CaScCF (space group P42/mmc) by r²SCAN → unit cell volume (Z = 4) 242.9 Å³
In (space group P63/mmc) by PET-OMat-S (machine-learned potential) → unit-cell volume (4 atoms) 110.5 Å³
ordered In1.5Ga0.5O3 (space group Ia-3) by r²SCAN → unit-cell volume 982.4 Å³, number of atoms in the cell 80
Li3Zn (space group Fm-3m) by vdW-DF2 → conventional cell volume (Z = 4) 254.6 Å³